Simulation summary

crystal & space group & system & method & result \\
\hline
cubic AuZn(110)/orthorhombic Ge$_2$ON$_2$(110) interface & - & - & r2SCAN+rVV10 & shortest distance across the interface 1.95 Å; interface dipole -0.20 eV \\
HfW$_2$/AlGaN$_2$(10$\bar{1}$0) contact & - & - & DFT (r2SCAN) & interfacial energy γ 0.81 J/m2 \\
GaScI & P$\bar{3}$m1, no. 164 & - & r2SCAN+rVV10 & ΔE$_f$ -1.03 eV atom⁻¹ \\
Gd$_2$OSeF$_2$ & P6$_3$/m, no. 176 & - & DFT (r2SCAN) & Gd 5d orbital occupancy per atom 1.3; barycentre of the filled part of the Gd 5d band referenced to the valence band edge E$_v$ -3.72 eV; Gd 4f orbital occupancy per atom 7.1; barycentre of the filled part of the Gd 4f band referenced to the valence band edge E$_v$ -3.89 eV; O 2p orbital occupancy per atom 4.8; barycentre of the filled part of the O 2p band referenced to the valence band edge E$_v$ -2.82 eV \\
AgCoLa$_4$ & C2/c, no. 15 & - & DFT (r2SCAN) & ΔE$_f$ -0.07 eV atom⁻¹ \\
ordered MnI$_{1.5}$Br$_{0.5}$ & P3m1, no. 156 & - & r2SCAN+U+rVV10 & magnetization M 0.00 μB/atom \\
TlSrBr2Cl & Cmcm & - & r2SCAN+rVV10 & cell volume per atom 33.1 A^3/atom \\
VTa$_2$Ra$_3$O$_9$ & P$\bar{3}$m1, no. 164 & - & r2SCAN+U & E above hull 0.0 meV per atom; calculated density 9.56 g/cm^3; E$_{form}$ (SOC) -3.195 eV atom⁻¹ \\
zirconium monochloride (ZrCl) & P$\bar{3}$m1, no. 164 & - & r2SCAN+rVV10 & reflectivity (450 nm) 33 %; reflectivity (550 nm) 51 %; reflectivity (633 nm) 44 %; reflectivity (650 nm) 42 % \\
Ag2MgSiTe4 & I-42m & electrons & HSE06 + SOC & Seebeck coefficient α for a doping density of 1e+18/cm³ at 900 K -561 μV/K; Seebeck coefficient α for a doping density of 1e+19/cm³ at 900 K -370 μV/K; Seebeck coefficient α for a doping density of 1e+20/cm³ at 900 K -208 μV/K; Seebeck coefficient α for a doping density of 1e+21/cm³ at 900 K -91 μV/K \\
anatase titanium dioxide & - & interstitial N (N$_\text{i}$), optimal growth conditions for forming the defect & r2SCAN with HSE06 band edges & E$_{form}$ at the VBM (q = +4) -2.44 eV; E$_{form}$ at the VBM (q = 0) 5.32 eV; E$_{form}$ at the VBM (q = -1) 7.33 eV; E$_{form}$ at the VBM (q = -3) 15.10 eV \\
SnTi$_9$O$_{20}$ & C2/m, no. 12 & - & r2SCAN shifted to the HSE06 gap & refractive index at 25° from [001] at a wavelength of 589 nm 2.41; refractive index along the b axis at 589 nm 2.43; RI at 589 nm (vibration direction 29° from a) 2.61 \\
Al$_4$As$_2$O$_9$ & Pbam, no. 55 & temperature: 600 K & DFT (r2SCAN) & frequency ω at which the normalized cumulative κ$_L$ reaches 50% 81 cm-1; frequency ω at which the normalized cumulative κ$_L$ reaches 90% 302 cm-1 \\
SnKRbS$_3$ & P$\bar{1}$, no. 2 & - & r2SCAN+rVV10 & VB1–VB2 splitting 0.02 eV \\
TaZr$_3$C$_4$ & R$\bar{3}$m, no. 166 & - & DFT (r2SCAN) & transport spin polarization (negative if minority spins dominate) 0.00 %; minimum plasma energy ħω_p over all directions 4.57 eV; maximum plasma frequency over all directions 4.81 eV; resistivity scaling figure of merit ρ$_0$ × λ 15.6 10⁻¹⁶ Ω m²; ρλ along the best axis 14.9 10⁻¹⁶ Ω m²; ρ × λ (worst-case axis) 17.0 10⁻¹⁶ Ω m² \\
Pb$_2$MnAlO$_8$B$_2$ & P2$_1$/c, no. 14 & - & r2SCAN+U & mean Pb Bader volume 23.5 Å3; mean Mn Bader volume 8.0 Å3; mean Al Bader volume 3.3 Å3; mean B Bader volume 1.7 Å3; mean O Bader volume 13.5 Å3 \\
GaRh$_5$Mg$_6$ & Immm, no. 71 & - & DFT (r2SCAN) & ΔE$_f$ -0.49 eV atom⁻¹ \\
Pd$_3$NiLa$_4$ & Pmm2, no. 25 & - & DFT (r2SCAN) & bulk modulus B$_0$ 68 GPa \\
Hf2RuAu3 & P4mm & - & DFT (r2SCAN) & bulk modulus B$_0$ 182 GPa \\
MgCaTeSe & P2$_1$/m, no. 11 & (10$\bar{1}$)-oriented surface & r2SCAN+rVV10 & VBM depth below vacuum 4.76 eV \\
defect chalcopyrite mercury thiogallate & - & - & DFT (r2SCAN) & energy released on O$_2$ uptake 4.07 eV per molecule; first-step gravimetric O$_2$ capacity 10.2 % \\
InNi$_2$Mg$_2$ & Immm, no. 71 & - & DFT (r2SCAN) & V$_{zz}$(Mg) 0.88 ×10²¹ V/m²; asymmetry parameter of the electric field gradient at Mg 0.99; magnitude of e²qQ/h at the Mg site 4.23 MHz; Mg NQR frequency ν$_{NQR}$ (highest line) 1.12 MHz; V$_{zz}$(Ni) -1.20 ×10²¹ V/m²; asymmetry parameter of the electric field gradient at Ni 0.32 \\
Ru$_3$MnCu$_3$CaO$_{12}$ & R$\bar{3}$, no. 148 & - & r2SCAN+U & mean Ca Bader volume 11.0 Å3; mean Cu Bader volume 9.5 Å3; mean Mn Bader volume 7.8 Å3; mean Ru Bader volume 10.2 Å3; mean O Bader volume 10.6 Å3 \\
lanthanum chromium borate (LaCr$_3$(BO$_3$)$_4$) & R32, no. 155 & temperature: 600 K & r2SCAN+U & frequency ω at which the normalized cumulative κ$_L$ reaches 50% 88 cm-1; frequency ω at which the normalized cumulative κ$_L$ reaches 90% 269 cm-1 \\